compound, symmetry, case, theory, remark, result
ScPd2Ga, Fm-3m, "neutral Sc vacancy, Sc-rich", r2SCAN, -, unrelaxed E_form 3.18 eV; change in net magnetisation 0.0 μB
TeI3Br, Pmn2_1, -, r²SCAN+rVV10, -, average Te Bader charge 0.78 e; average I Bader charge -0.13 e; average Br Bader charge -0.37 e
Si2Se3S, Cm, "Fe_Si, in the growth regime where the defect forms most readily", r²SCAN+rVV10 with HSE06 band edges, further charges may be stable, "E_f(q = +1, E_F = E_VBM) 1.06 eV; E_f(q = 0, E_F = E_VBM) 1.20 eV; E_f(q = -1, E_F = E_VBM) 2.26 eV; E_f(q = -2, E_F = E_VBM) 5.33 eV"
"HfSiZrOxNy glass (Hf:Si:Zr = 77:15:8, O:N = 58:42)", -, -, r²SCAN+rVV10, a learned potential made the glass, Cahill-Pohl lower limit to the thermal conductivity at 300 K 0.92 W/m-K; high-T Cahill-Watson-Pohl minimum thermal conductivity 1.0 W/m-K; longitudinal wave velocity 4.84 km s⁻¹; transverse elastic wave velocity 2.58 km s⁻¹
Zn2In2Sn intermetallic, P2/m, -, r2SCAN, -, ρλ product along the least favorable axis 9.83 ×10⁻¹⁶ Ω m²
Mg0.875Ni0.125MoO4, P2/c, random alloy, r²SCAN+U, -, mixing enthalpy 0.4 meV per atom; regular-solution interaction parameter 0.020 eV per shared site; spin magnetisation per atom 0.00 μB per atom; volumetric mass density 4.81 g cm⁻³; relative volume deviation from Vegard's law 0.0 %
C18Br2F10N2S2, P2_1/c, under 2 GPa pressure, HSE12, -, calculated E_gap 3.23 eV
titanium gallium germanide (Ti2GaGe3), Amm2, -, r2SCAN, -, minimum optical phonon frequency ω_min at the Γ point (imaginary modes negative) 103.3 cm^-1